{"compound": "Al5Ga3Sb4As4", "space_group": "No. 8", "method": "DFT-PBEsol", "average volume per atom [Å³ per atom]": 26.3}